formula & space group & case & method & atomic volume [A^3/atom] \\
\hline
lead bismuth oxide (PbBi$_{3}$O$_{7}$) & C222$_{1}$ & - & MACE-MPA-0 (machine-learned potential) & 15.7 \\
Li2TlAsO4 & I-42m & - & MACE-MPA-0 (machine-learned potential) & 14.1 \\
manganese hafnium fluoride (MnHfF$_{8}$) & P4$_{2}$/mmc & - & r²SCAN & 15.8 \\
Pt$_{8}$Ba$_{4}$AsP$_{3}$ & C222 & - & PBEsol & 26.0 \\
Ru$_{2}$CeP$_{2}$ & #139 & - & r²SCAN & 16.0 \\
antiperovskite Mg$_{3}$NBi & - & - & PBEsol & 16.9 \\
strontium cadmium uranium oxide (SrCd$_{2}$UO$_{6}$) & R3 & - & r²SCAN & 15.1 \\
intermetallic TiGa & Cmcm & - & PET-MAD-S 1.6 (machine-learned potential) & 16.1 \\
ruthenium oxide (Ru$_{3}$O$_{8}$) & P2$_{1}$/c & - & r²SCAN & 10.8 \\
chalcopyrite cadmium tin arsenide & I-42d & - & PET-OMat-S (machine-learned potential) & 29.6 \\
MoTaCN & P3m1 & biaxially strained by +1% in the (0001) plane & r²SCAN & 10.9 \\
barium strontium chloride (BaSrCl$_{4}$) & P4/mmm & superlattice, 1/1 stacking & LDA & 28.4 \\